According to PET-OMAD-S+D3(BJ) (machine-learned potential), wurtzite GaN (shear strain of +4.5% between the [11-20] and [1-100] directions) has an elastic strain energy of 7.163 meV/atom and a shear stress component of 4.544 GPa. At the r²SCAN level, the (001) surface of LaOs2B2 (space group Fddd) (ending in Os over LaB2) shows an outward displacement of the outermost Os atoms relative to the slab centre of -0.26 angstrom. According to HSE, a defect pair of interstitial O and Al on the Ga site in beta-Ga2O3 (space group C2/m) has an E_bind ((Al(Ga)-O(i))^{•} formed from Al(Ga)^{×} + O(i)^{•}, positive if bound) of 0.12 eV, an E_bind ((Al(Ga)-O(i))^{×} formed from Al(Ga)^{×} + O(i)^{×}, positive if bound) of 0.12 eV and an E_bind ((Al(Ga)-O(i))′′ formed from Al(Ga)^{×} + O(i)′′, positive if bound) of 0.19 eV. At the r²SCAN shifted to the HSE06 gap level, ordered Zr0.5Ti0.5PdSn (space group Pm) shows a refractive index n (λ → ∞) of 4.45, a high-frequency dielectric constant ε∞ of 19.8, a n(589 nm) of 5.01, an optical anisotropy Δn in the long-wavelength limit of 0.015, a Δn at 589 nm of 0.168 and a direct-transition absorption onset at α = 1 × 10⁴ cm⁻¹ of 1.35 eV.